{"compound": "As1 Mg1 Na1", "space_group": "P4/nmm", "method": "derived from the RPA on a second structure type (on r²SCAN's orbitals)", "unsigned energy difference vs. the MgAgAs-type half-Heusler structure (RPA) [meV atom⁻¹]": 93}